Calculated properties

Calculations on La3Fe2Ge2 [Immm] with HSE03+SOC yield a conventional cell volume of 325.4 Å³, a number of atoms in the cell of 14 and a volume per atom of 23.24 Å³.
With DFT-PBE, we obtain for V [Im-3m] a unit cell volume of 26.90 Å³, a number of atoms in the cell of 2 and a volume per atom of 13.45 Å³.